tetragonal Rb2TeBr6; r2SCAN and r2SCAN+rVV10; electronic permittivity 3.96; ionic permittivity 3.87; refractive index 1.99; birefringence 0.012; reflectance below the gap 0.110; electronic polarisability 36.4 Å³ per formula unit
Nb5N6(11-23) surface (space group P6_3/mcm); DFT (r2SCAN); work function 3.77 eV
C10H6ClNO (space group P21/c); r2SCAN+rVV10; mean Bader basin volume (C) 9.6 Å³; mean Bader basin volume (H) 6.1 Å³; mean Bader basin volume (O) 17.1 Å³; mean Bader basin volume (N) 15.1 Å³; mean Bader basin volume (Cl) 27.4 Å³
In2Al2NSb3 (space group P-4m2); DFT (r2SCAN) (remark: without LO-TO splitting); top optical phonon 352 cm⁻¹
ordered Rb2Se0.5Te0.5(11-20) surface (space group R-3m), film 11.6 angstroms in thickness; DFT (PBEsol); surface energy 0.20 J/m²
CuCo3Sn2S8 (space group Imm2); DFT (r2SCAN); net spin moment (with spin-orbit coupling) 2.00 μB per formula unit
Sr3MoO6 (space group C2/m); DFT (PBEsol); lowest optical phonon at the zone centre (negative if imaginary) 11.23 cm⁻¹
Cu2GeTe3 (space group Imm2); DFT (r2SCAN); longest distance from Ge to its first shell of neighbours 2.711 Å